We ran r²SCAN on tetragonal calcium disilicide and found that its C_abs/V of a small sphere in water (400–700 nm) is 22 μm²/μm³ and its C_abs/V of a small sphere in water (700–1350 nm) is 5.0 μm²/μm³.
When CrTiB in C2/m is calculated with r²SCAN, the C_abs/V of a small sphere in water (400–700 nm) is 10 μm²/μm³ and the C_abs/V of a small sphere in water (700–1350 nm) is 4.3 μm²/μm³.
When NbTa in P21/m is calculated with r²SCAN, the C_abs/V of a small sphere in water (400–700 nm) is 16 μm²/μm³ and the C_abs/V of a small sphere in water (700–1350 nm) is 4.1 μm²/μm³.
We ran r²SCAN on AlAu4MgSc2 in R-3m and found that its C_abs/V of a small sphere in water (400–700 nm) is 26 μm²/μm³ and its C_abs/V of a small sphere in water (700–1350 nm) is 3.6 μm²/μm³.
We ran r²SCAN on Au6AgY2 in C2/m and found that its C_abs/V of a small sphere in water (400–700 nm) is 23 μm²/μm³ and its C_abs/V of a small sphere in water (700–1350 nm) is 6.4 μm²/μm³.
We ran r²SCAN on SnZnPt6 in P4/mmm and found that its C_abs/V of a small sphere in water (400–700 nm) is 11 μm²/μm³ and its C_abs/V of a small sphere in water (700–1350 nm) is 3.1 μm²/μm³.
We ran r²SCAN on Au2PtSc5 in Pbam and found that its C_abs/V of a small sphere in water (400–700 nm) is 19 μm²/μm³ and its C_abs/V of a small sphere in water (700–1350 nm) is 6.1 μm²/μm³.
We ran r²SCAN on ScHf5P6 in C2/m and found that its C_abs/V of a small sphere in water (400–700 nm) is 20 μm²/μm³ and its C_abs/V of a small sphere in water (700–1350 nm) is 10 μm²/μm³.
When Ru5Zr2MgB2 in P4/mbm is calculated with r²SCAN, the C_abs/V of a small sphere in water (400–700 nm) is 11 μm²/μm³ and the C_abs/V of a small sphere in water (700–1350 nm) is 5.9 μm²/μm³.
We ran r2SCAN+rVV10 on BaAg2SiTe4 in I222 and found that its C_abs/V of a small sphere in water (400–700 nm) is 4.7 μm²/μm³ and its C_abs/V of a small sphere in water (700–1350 nm) is 0.35 μm²/μm³.
We ran r²SCAN on La2Pt3CuGe4 in P-4m2 and found that its C_abs/V of a small sphere in water (400–700 nm) is 20 μm²/μm³ and its C_abs/V of a small sphere in water (700–1350 nm) is 7.2 μm²/μm³.
We ran r²SCAN on In4Ir4Sr3 in I-43m and found that its C_abs/V of a small sphere in water (400–700 nm) is 22 μm²/μm³ and its C_abs/V of a small sphere in water (700–1350 nm) is 8.0 μm²/μm³.
We ran r2SCAN+rVV10 on Bi2In3Ba2 in C2/m and found that its C_abs/V of a small sphere in water (400–700 nm) is 14 μm²/μm³ and its C_abs/V of a small sphere in water (700–1350 nm) is 4.7 μm²/μm³.
We ran r²SCAN on MgZr6In in P4/mmm and found that its C_abs/V of a small sphere in water (400–700 nm) is 15 μm²/μm³ and its C_abs/V of a small sphere in water (700–1350 nm) is 4.3 μm²/μm³.
We ran r²SCAN on Ni7Fe2 in P-62m and found that its C_abs/V of a small sphere in water (400–700 nm) is 12 μm²/μm³ and its C_abs/V of a small sphere in water (700–1350 nm) is 3.7 μm²/μm³.
We ran r²SCAN on ScNdGe in I4/mmm and found that its C_abs/V of a small sphere in water (400–700 nm) is 16 μm²/μm³ and its C_abs/V of a small sphere in water (700–1350 nm) is 4.4 μm²/μm³.
When CaLaRh4Sn2 in P-6m2 is calculated with r²SCAN, the C_abs/V of a small sphere in water (400–700 nm) is 19 μm²/μm³ and the C_abs/V of a small sphere in water (700–1350 nm) is 5.8 μm²/μm³.
We ran r²SCAN on Sn15Ca4Sr in P4/mmm and found that its C_abs/V of a small sphere in water (400–700 nm) is 8.9 μm²/μm³ and its C_abs/V of a small sphere in water (700–1350 nm) is 1.7 μm²/μm³.
When AlGa4Cu in I4/mcm is calculated with r²SCAN, the C_abs/V of a small sphere in water (400–700 nm) is 4.7 μm²/μm³ and the C_abs/V of a small sphere in water (700–1350 nm) is 1.7 μm²/μm³.
When SrTaO3 in Pnma is calculated with r²SCAN, the C_abs/V of a small sphere in water (400–700 nm) is 31 μm²/μm³ and the C_abs/V of a small sphere in water (700–1350 nm) is 36 μm²/μm³.
When Cu2Pt5Mn in I4/mmm is calculated with r²SCAN, the C_abs/V of a small sphere in water (400–700 nm) is 13 μm²/μm³ and the C_abs/V of a small sphere in water (700–1350 nm) is 3.3 μm²/μm³.
We ran r²SCAN on Au4Ir3NiLa8 in R-3m and found that its C_abs/V of a small sphere in water (400–700 nm) is 19 μm²/μm³ and its C_abs/V of a small sphere in water (700–1350 nm) is 4.7 μm²/μm³.
When Al2Au5La in Immm is calculated with r²SCAN, the C_abs/V of a small sphere in water (400–700 nm) is 24 μm²/μm³ and the C_abs/V of a small sphere in water (700–1350 nm) is 3.7 μm²/μm³.
When La3Ni7Zn2 in R-3m is calculated with r²SCAN, the C_abs/V of a small sphere in water (400–700 nm) is 14 μm²/μm³ and the C_abs/V of a small sphere in water (700–1350 nm) is 4.0 μm²/μm³.